monoclinic SnGaIn3 (space group P2_1/m, #11) by DFT-r2SCAN => unscreened Drude plasma energy 7.07 eV, smallest principal Drude plasma energy ħω_p 5.70 eV, ħω of the lowest plasmon 11.88 eV, quasi-static Q_LSPR (−ε_1/ε_2) at 633 nm 1.7, solar absorptivity of the opaque material 14 %, daylight transmission at 10 nm thickness 11 %